Simulation summary

GeTaCSn (Pmm2) / optB88-vdW / conventional cell volume (4 atoms) 81.62 Å³
anatase-type tin dioxide (I4_1/amd) / SCAN+rVV10 / unit-cell volume (Z = 4) 162.5 Å³ / volume per atom 13.54 Å³
Pb2HfTiO6 (Pmm2) / DFT (r2SCAN) / unit-cell volume 136.0 Å³ / number of formula units Z 1
MgY2BaO5 (Pnma) / r2SCAN+rVV10 / conventional cell volume 492.8 Å³ / number of atoms in the cell 36 / volume per atom 13.69 Å³
PtLuP (P-6m2) / DFT (r2SCAN) / conventional cell volume (3 atoms) 54.51 Å³
LiGaTe2 (R3m) / SevenNet-l3i5 (machine-learned potential) / volume of the unit cell (hexagonal axes) 373.3 Å³ / number of formula units Z 3
SbO5As (P2_12_12_1) / DFT (r2SCAN) / cell volume 398.7 Å³ / number of formula units Z 4
Na3LaCl6 (R-3) / hybrid DFT (HSE06) / unit cell volume (hexagonal axes) 868.1 Å³ / number of atoms in the cell 30 / volume per atom 28.94 Å³
Al4NP2As (R3m) / AM05 / unit cell volume (hexagonal axes) 440.6 Å³ / number of formula units Z 3
ScO(OH) (Pnma) / r2SCAN+rVV10 / cell volume V 167.8 Å³ / number of formula units Z 4 / volume per atom 10.49 Å³
CdNb2Cl6 (C2/m) / rVV10 / unit cell volume 406.8 Å³ / number of formula units Z 2
AlGaAsSb (R3m) / DFT-PBEsol / cell volume V (hexagonal axes) 311.8 Å³ / number of formula units Z 3
Cu2FeSnSe4 (I-42m) / DFT-PBE / cell volume 376.0 Å³ / number of formula units Z 2
Ga2ZnGeO6 (R3) / hybrid DFT (HSE06) / unit cell volume (hexagonal axes, Z = 3) 289.5 Å³ / volume per atom 9.650 Å³
AlMgPSe (Pmn2_1) / r2SCANh / volume of the unit cell 184.8 Å³ / number of formula units Z 2
BaSrPd4Si4 (P4/mmm) / DFT (r2SCAN) / cell volume V 199.6 Å³ / number of formula units Z 1 / volume per atom 19.96 Å³
Pd7Fe2 (Fmmm) / DFT (r2SCAN) / unit cell volume (36 atoms) 522.0 Å³
Al3Cu2Tb (P6/mmm) / DFT-PBEsol / conventional cell volume 97.58 Å³ / number of formula units Z 1
ScAlO3 (C2/c) / DFT (r2SCAN) / conventional cell volume (20 atoms) 188.4 Å³
Zr2VCN2 (Imm2) / TM / volume of the unit cell 135.0 Å³ / number of formula units Z 2 / volume per atom 11.25 Å³
GaAgZr (P-62m) / DFT (r2SCAN) / unit cell volume (Z = 3) 164.0 Å³ / volume per atom 18.22 Å³
CClP (I4mm) / HSE06+D3 / cell volume 211.5 Å³ / number of formula units Z 2
Au9CuAg2 (C2/m) / DFT-PBEsol / unit cell volume (24 atoms) 396.6 Å³
ZnBaAsF (P4/nmm) / DFT-PBEsol / unit cell volume (8 atoms) 167.0 Å³